Calculated properties

r²SCAN gives GeIrSc(101) surface [Pnma] (remark: on (101), next to Ge, Ir and Sc) an E_ads(dissociated H2, adjacent fragments, r2SCAN) of -0.75 eV.